| Crystal | Symmetry | Case | experiment | Theory | Remark | Result |
|---|---|---|---|---|---|---|
| CdCu<sub>2</sub>GeSe<sub>3</sub>Te | Cm, No. 8 | +0.5% [010] uniaxial strain | - | DFT-PBEsol | - | lowest optical phonon frequency at Γ (imaginary shown as negative) 43.27 cm-1 |
| TlScLi<sub>2</sub>S<sub>2</sub>Se<sub>2</sub> | P1, No. 1 | -1.5% [010] uniaxial strain | - | DFT (r2SCAN) | - | lowest optical phonon frequency at Γ (imaginary shown as negative) 63.05 cm-1 |
| GaAgP<sub>2</sub>Se<sub>5</sub>S | P1, No. 1 | - | - | r2SCAN+D3(BJ) | - | lowest optical phonon frequency at Γ (imaginary shown as negative) 34.53 cm-1 |
| BiAgRb<sub>2</sub> | Cmcm, No. 63 | - | - | DFT-PBEsol | - | lowest optical phonon frequency at Γ (imaginary shown as negative) 26.01 cm-1 |
| AlInN<sub>2</sub> | P3m1, No. 156 | -1.6% [1-100] uniaxial strain | - | DFT-PBEsol | - | lowest optical phonon frequency at Γ (imaginary shown as negative) 139.1 cm-1; direction-averaged lattice contribution to the thermal conductivity at 300 K 92.80 W/m·K; κ<sub>L</sub> perpendicular to c at 300 K 102.3 W/m·K; κ<sub>L</sub>,c(300 K) 73.82 W/m·K; directionally averaged lattice thermal conductivity at 300 K without isotope scattering 93.77 W/m·K |
| platinum(IV) sulfide | Fd-3m, No. 227 | - | - | DFT-PBEsol | - | lowest optical phonon frequency at Γ (imaginary shown as negative) 89.05 cm-1 |
| InAl2GaAsBi3 | Pm | at 3 GPa | - | PET-MAD-S 1.6 (machine-learned potential) | - | lowest optical phonon frequency at Γ (imaginary shown as negative) 20.73 cm-1 |
| Ruddlesden-Popper Sr3Fe2O6 | I4/mmm | +1.5% shear strain between [001] and [110] | - | DFT-PBEsol | not the ground state | lowest optical phonon frequency at Γ (imaginary shown as negative) 88.01 cm-1 |
| Y<sub>4</sub>Se<sub>3</sub>SCl<sub>4</sub> | Fmm2, No. 42 | [100], [001] shear strain component = +1.5% | - | PET-MAD-S 1.6+D3(BJ) (machine-learned potential) | - | lowest optical phonon frequency at Γ (imaginary shown as negative) 61.84 cm-1 |
| PdNb<sub>6</sub>Ta | I4/mmm, No. 139 | - | - | hybrid DFT (HSE06) | - | lowest optical phonon frequency at Γ (imaginary shown as negative) 106.4 cm-1 |
| 2H-silicon carbide | - | -0.5% [11-20] uniaxial strain | SiC (6H, P63mc): thermal conductivity 490 W/(m K) (293 K, doping 1e17 cm-3); unstrained SiC (4H, P63mc): thermal conductivity 345 W/(m K) (single crystal, along c, 300 K, semi-insulating); unstrained SiC (hexagonal α, P63mc): thermal conductivity 490 W/(m K) (single crystal, in the basal plane, 298 K) | DFT (r2SCAN) | - | lowest optical phonon frequency at Γ (imaginary shown as negative) 270.9 cm-1; direction-averaged lattice contribution to the thermal conductivity at 300 K 478.6 W/m·K; κ<sub>L</sub> perpendicular to c at 300 K 504.8 W/m·K; κ<sub>L</sub>,c(300 K) 426.1 W/m·K; directionally averaged lattice thermal conductivity at 300 K without isotope scattering 541.1 W/m·K |
| Al<sub>3</sub>NP<sub>2</sub> | P-4m2, No. 115 | - | - | DFT (r2SCAN) | - | lowest optical phonon frequency at Γ (imaginary shown as negative) 104.3 cm-1; direction-averaged lattice contribution to the thermal conductivity at 300 K 33.59 W/m·K; κ<sub>L</sub> perpendicular to c at 300 K 38.48 W/m·K; κ<sub>L</sub>,c(300 K) 23.82 W/m·K; directionally averaged lattice thermal conductivity at 300 K without isotope scattering 33.60 W/m·K |
| Mo<sub>5</sub>Nb<sub>2</sub>Ta | I4/mmm, No. 139 | - | - | DFT-PBEsol | - | lowest optical phonon frequency at Γ (imaginary shown as negative) 153.3 cm-1; ab-plane electron-phonon resistivity at 300 K 4.390 micro-ohm cm; phonon-limited electrical resistivity ρ<sub>c</sub> at 300 K 4.417 micro-ohm cm; electron-phonon interaction constant lambda 0.254; electron mean free path at 300 K 17.80 nm |
| GaInS<sub>2</sub>Se | Cmc2<sub>1</sub>, No. 36 | -1.5% [010] uniaxial strain | - | rVV10 | - | lowest optical phonon frequency at Γ (imaginary shown as negative) 37.97 cm-1 |
| Rb<sub>2</sub>AsSiH | P2<sub>1</sub>/m, No. 11 | - | - | DFT-PBEsol | - | lowest optical phonon frequency at Γ (imaginary shown as negative) 47.48 cm-1 |
| SnMg<sub>2</sub>SiN<sub>4</sub> | I-42m, No. 121 | -4.5% [100] uniaxial strain | - | DFT-PBEsol | - | lowest optical phonon frequency at Γ (imaginary shown as negative) 192.5 cm-1; mean high-frequency relative permittivity 5.418; direction-averaged n(0) 2.328 |
| SnGe3S2Se2 | R3m | -0.5% biaxial strain in the (0001) plane | - | DFT-PBEsol | - | lowest optical phonon frequency at Γ (imaginary shown as negative) 53.73 cm-1 |
| In<sub>3</sub>AlN<sub>4</sub> | P-43m, No. 215 | - | - | DFT (r2SCAN) | - | lowest optical phonon frequency at Γ (imaginary shown as negative) 123.3 cm-1 |
| Ag2CuSbTe4 | I-42m | - | - | SevenNet-l3i5 (machine-learned potential) | - | lowest optical phonon frequency at Γ (imaginary shown as negative) 26.50 cm-1 |
| vanadium diselenide | R3m, No. 160 | - | - | DFT (LDA) | - | lowest optical phonon frequency at Γ (imaginary shown as negative) 132.8 cm-1 |
| InFe<sub>2</sub>Mn | Fm-3m, No. 225 | - | - | DFT-PBEsol | - | lowest optical phonon frequency at Γ (imaginary shown as negative) 204.9 cm-1 |
| V<sub>3</sub>TiC<sub>2</sub>P<sub>2</sub> | P3m1, No. 156 | - | - | MACE-MPA-0 (machine-learned potential) | - | lowest optical phonon frequency at Γ (imaginary shown as negative) 139.4 cm-1 |
| Ga<sub>3</sub>In<sub>2</sub>As<sub>2</sub>Sb<sub>3</sub> | R3m, No. 160 | - | - | DFT-PBEsol | - | lowest optical phonon frequency at Γ (imaginary shown as negative) 28.06 cm-1 |
| Ni<sub>6</sub>Nb<sub>2</sub>Ta<sub>5</sub> | R-3m, No. 166 | - | - | DFT-PBEsol | - | lowest optical phonon frequency at Γ (imaginary shown as negative) 81.66 cm-1 |